ThNi₂Si₂ (I4/mmm, tetragonal) / r²SCAN / magnitude of e²qQ/h at the Ni site 0.615 MHz / highest Ni NQR frequency 0.308 MHz / silicon electric field gradient (Vzz) 2.60 ×10²¹ V/m² / Si quadrupolar asymmetry parameter ηQ 0.00
Cs₂AgAuCl₆ (Fm-3m, cubic) / r2SCAN+rVV10 / density of states at the Fermi level with spin-orbit coupling 0.24 per eV per atom
MnNi5 (P-62m) / r²SCAN (remark: metallic, and in good metals electrons carry most of the heat) / Pugh's ductility index (B/G) 2.41 / longitudinal sound velocity 5.86 km/s / transverse sound velocity 3.03 km/s / Debye sound velocity vD 3.39 km/s / Debye characteristic temperature 454 K / κph,min 1.3 W/(m·K)
Ba2HfTiO6 (P4/mmm) / HSE / calculated minimum vertical gap between the valence and conduction bands 3.42 eV
TiNiCu2 (P21/m) / DFT-LDA (remark: doubtful: it includes the strain energy of another functional's geometry) / energy difference ΔE with respect to the P4/nmm phase 40.05 meV/atom
InAl4Sb5 (Imm2), Co on In's site, in the growth that favours it most / r2SCAN+rVV10 with HSE06 band edges / E_form (EF at midgap) 1.43 eV
Cd₄HgS₅ (I-4, tetragonal) / GGA-PBEsol (remark: doubtful) / static dielectric constant 11.8
Ag₃AsSe₄ (P-43m, cubic) / r²SCAN / near-Fermi-level density of states (DOS, window half-width ≈ 0.2 eV) 0.386 states/eV per atom
GaPoBr (P21/c), interstitial Po / DD-RSH-CAM (remark: further charges may be stable) / trap level Et − Ev (2+/0) 1.08 eV / trap depth Ec − Et (2+/0) 1.56 eV
MnSn2 (I4/mcm) / AM05 / formation energy from the elements -0.04 eV per atom [experiment: formation enthalpy -27.4 kJ/mol (tetragonal, 298 K)]
Rh₃SnB (R-3m, rhombohedral) / r²SCAN / small-sphere absorption in water over the 400–700 nm range 12 μm²/μm³ / small-sphere absorption in water over the 700–1350 nm range 3.5 μm²/μm³
KTiSnCl6 (C2/c) / r2SCAN+U+rVV10 shifted to the HSE06 gap / refractive index in the long-wavelength limit 1.87 / electronic dielectric constant 3.50 / n at 589 nm 1.96 / long-wavelength birefringence 0.139 / birefringence (λ = 589 nm) 0.212 / absorption threshold for vertical transitions at α = 1 μm⁻¹ 2.58 eV